Cs8Au5I [I-4]
functional: r2SCAN
formation energy: -0.50 eV atom⁻¹

Pb2CdB2O6 [C2/m]
functional: r2SCAN
formation energy: -1.88 eV atom⁻¹